Calculated properties

| formula | symmetry | theory | result |
|---|---|---|---|
| NaBa3O2 | P21/m | r2SCAN | unit cell volume (12 atoms) 519.6 Å³ |
| GaAlAsSb | Pmm2 | PET-MAD-S 1.6 (machine-learned potential) | unit cell volume 103.7 Å³; number of formula units Z 1; volume per atom 25.92 Å³ |